Computed values

compound, space group, case, method, remark, result
AgGa0.1Al0.9O2, "R-3m, rhombohedral", random alloy, HSE06, -, calculated E_gap with SO coupling 2.72 eV; lowest direct bandgap E_g^dir at the computed k-points 4.16 eV; calculated E_g bowing factor -0.09 eV
MoRu, "Pmmn, orthorhombic", -, vdW-DF2, doubtful: it includes the strain energy of another functional's geometry, ΔH_f 0.21 eV atom⁻¹
I4/mmm In(101) on Fm-3m Xe(111), -, -, r2SCAN+rVV10, -, shortest interfacial contact distance 4.08 Å; interface dipole potential 0.229 eV
AsO2, "Pnma, orthorhombic", -, r2SCAN+rVV10, -, mean onsite force constant of the arsenic atoms 552 N/m; mean onsite force constant of the oxygen atoms 280 N/m
K2CePuO6, "Fm-3m, cubic", -, r²SCAN, -, net spin moment 0.00 μB per atom
monoclinic HfO2, P21/c, Sn on Hf's site next to Sr on Hf's site, r²SCAN, -, metastable ε(2-/-) − E_v 0.68 eV; metastable ε(3-/2-) − E_v 4.50 eV
ScMg14Ag, "P4/mmm, tetragonal", -, r²SCAN, -, "lightness (L*) 93; CIELAB a* (+ red, − green) 0.00; CIELAB b* 0.00; chroma (C*_ab) 0.00"
TaW3Se5Te3, P3m1, -, rVV10, -, "near-Fermi-level density of states (DOS, window half-width ≈ 0.4 eV) 0.291 states/eV per atom"
La2FeRh3As4, P-4m2, -, r²SCAN, -, electric field gradient V_zz at La 1.50 ×10²¹ V/m²; asymmetry parameter η of the La EFG tensor 0.36; La NQCC (absolute value) 7.46 MHz; highest zero-field quadrupole resonance frequency of the La nuclei 1.58 MHz; electric field gradient V_zz at Fe -2.62 ×10²¹ V/m²; asymmetry parameter η of the Fe EFG tensor 0.00
Y4C7, "P2_1/c, monoclinic", -, HSE06 + spin-orbit coupling, -, electrical conductivity per relaxation time σ/τ of the undoped material at 600 K 6.9e-05 ×10¹⁸ per Ω m s; electrical conductivity per relaxation time σ/τ of the undoped material at 900 K 0.0060 ×10¹⁸ per Ω m s
NbPd6Al, "P4/mmm, tetragonal", -, r²SCAN, -, Nb 4d partial density of states at the Fermi level per eV per Nb atom 0.54; Pd 4d partial density of states at the Fermi level per eV per Pd atom 0.086; Al 3p partial density of states at the Fermi level per eV per Al atom 0.33
Sr5In2As, "I4/mcm, tetragonal", -, r²SCAN, -, average QTAIM charge of Sr 1.22 e; average QTAIM charge of In -1.81 e; average QTAIM charge of As -2.20 e
A15 Cr3Si(110)/orthorhombic Rb2PtS2(011) contact, -, -, r2SCAN+rVV10 with HSE06 band edges, this method failed a lab check: a barrier's change between two metals on one substrate, Schottky barrier to the conduction band 0.598 eV; Schottky barrier to the valence band 1.81 eV
Ag2HgSiS4, Pmn21, P on Si's site, r2SCAN with HSE06 band edges, -, ε(0/+) − E_v 1.64 eV; E_c − ε(0/+) 0.02 eV
Mg2Cu, Fddd, -, r²SCAN, -, average QTAIM charge of Mg 1.33 e; average QTAIM charge of Cu -2.67 e
cubic AlP(111)A deposited on rhombohedral YOF(0001), -, -, r2SCAN+rVV10 with HSE06 band edges, -, valence band offset ΔE_v (positive if lower in the substrate) 3.53 eV; conduction band offset ΔE_c (positive if lower in the substrate) -0.861 eV
MnPdRuO6, "C2/c, monoclinic", -, r2SCAN+U, -, "normalized volume derivative of the magnetic moment, (V/M)(dM/dV) 0.64; B 147 GPa"
LiLa2SbO6, "P2_1/c, monoclinic", -, r²SCAN, -, shear modulus 57.6 GPa; elastic modulus (E) 144 GPa; Poisson's ratio 0.25; ρ 6.48 g/cm3; B 95.4 GPa; universal anisotropy index A^U 0.41
Ni12ZnB5, "Immm, orthorhombic", -, r²SCAN, -, reflectance at a wavelength of 450 nm 58 %; reflectance at a wavelength of 550 nm 60 %; reflectance at a wavelength of 633 nm 62 %; reflectance at a wavelength of 650 nm 62 %
hexagonal CuI(10-10) deposited on trigonal PtS2(0001), -, -, r2SCAN+rVV10 with HSE06 band edges, -, valence band offset ΔE_v (positive if lower in the substrate) 0.45 eV; conduction band offset ΔE_c (positive if lower in the substrate) 1.84 eV
ScNb2Al, P4/mmm, "Mg substituting for Sc, 1 in 8", PBEsol, -, substitutional energy 0.73 eV
Li2LaCeSe4, P2/m, -, r2SCAN+rVV10, -, Ce local moment 1.01 μ_B
MgPdPt3, "P2_1/m, monoclinic", -, r²SCAN, -, maximum ρλ over the transport axes 19.9 ×10⁻¹⁶ Ω m²
Cd2OS, I-42d, -, r²SCAN, -, nearest-neighbour bond length d(Cd–O) 2.21 Å; nearest-neighbour bond length d(Cd–S) 2.54 Å
ZrICl2, Cmcm, -, r2SCAN+rVV10, -, ΔE to next VB (same spin) 0.00 eV
C11H13NO3S, "P-1, triclinic", -, r2SCAN+rVV10, -, E_above_hull 207 meV atom⁻¹; cohesive energy of the solid 4.77 eV atom⁻¹; ρ 1.55 g/cm3
La2PdAl2, "C2/m, monoclinic", "Ni-for-Al substitution (4-fold site), substitution level 1/12", r2SCAN+rVV10, -, substitutional energy 0.81 eV
Sn4Bi2Sb, "R-3m, rhombohedral", -, r2SCAN+rVV10, -, interband ε_2 at 3 eV 3.3; interband ε_2 at 5 eV 2.1
Sr2Cu4Ge3Si, "P-4m2, tetragonal", -, r²SCAN, "metallic, and in good metals electrons carry most of the heat", B/G ratio 1.95; speed of sound (longitudinal) 4.72 km/s; shear sound velocity 2.60 km/s; Debye velocity 2.90 km/s; T_Debye 329 K; glass limit of κ_lat 0.80 W/mK
AgAuAl2O4, "P-6m2, hexagonal", -, r²SCAN, -, mean onsite force constant of the silver atoms 158 N/m; mean onsite force constant of the gold atoms 197 N/m; mean onsite force constant of the aluminum atoms 301 N/m; mean onsite force constant of the oxygen atoms 256 N/m
AgBiCuF6, "C2/c, monoclinic", -, r²SCAN, -, electron effective mass along a 6.7 m₀
Tl2MnOsO6, "Fm-3m, cubic", -, r2SCAN+U, -, size of the spin moment per manganese atom with spin-orbit interaction included 4.25 μ_B